Computed values

Crystal, Space group, Method, "Undoped conductivity over relaxation time (best conducting, 300 K) [×10¹⁸ per Ω m s]", "Undoped conductivity over relaxation time (best conducting, 600 K) [×10¹⁸ per Ω m s]", "Undoped conductivity over relaxation time (best conducting, 900 K) [×10¹⁸ per Ω m s]", "Undoped conductivity over relaxation time (second, 300 K) [×10¹⁸ per Ω m s]", "Undoped conductivity over relaxation time (second, 600 K) [×10¹⁸ per Ω m s]", "Undoped conductivity over relaxation time (second, 900 K) [×10¹⁸ per Ω m s]"
Ta2NiSe7, C2/m, HSE06 with spin–orbit coupling, 35, 40, 47, 12, 11, 11